Calculated properties

## Ag3Li (space group No. 221)
rev-vdW-DF2 results
unit cell volume (4 atoms): 67.25 Å³

## Al6NbTi (space group No. 65)
DFT (PBEsol) results
unit cell volume (16 atoms): 250.0 Å³
volume per atom: 15.63 Å³